DFT results

With CHGNet 0.3.0 (machine-learned potential), we obtain for hexagonal LaBr$_3$ (P6$_3$/m) a volume of the unit cell (8 atoms) of 259.1 Å³.
Calculations on BiGa(BO$_3$)$_2$ (R$\bar{3}$) with DFT (r2SCAN) yield a volume of the unit cell (hexagonal axes) of 318.0 Å³, a number of atoms in the cell of 30 and a volume per atom of 10.60 Å³.
Calculations on Mg$_4$PdO$_6$ (C2/m) with DFT (r2SCAN) yield a volume of the unit cell of 451.4 Å³ and a number of formula units Z of 4.
With r2SCAN+rVV10, we obtain for Ba$_2$OSe (P4/nmm) a volume of the unit cell (Z = 2) of 232.6 Å³.
With DFT (r2SCAN), we obtain for G-phase Fe$_6$Ni$_{16}$Si$_7$ a volume of the unit cell (116 atoms) of 1310 Å³.
Calculations on Ir$_2$Ga$_2$Al (I4/mmm) with DFT (r2SCAN) yield a volume of the unit cell (10 atoms) of 140.7 Å³.
Calculations on CuGaTe2 (R-3m) with PET-OMAD-S (machine-learned potential) yield a volume of the unit cell (hexagonal axes) of 261.6 Å³ and a number of formula units Z of 3.
With r2SCAN+rVV10, we obtain for Ti$_2$WO$_7$ (P2$_1$) a volume of the unit cell of 436.8 Å³ and a number of formula units Z of 4.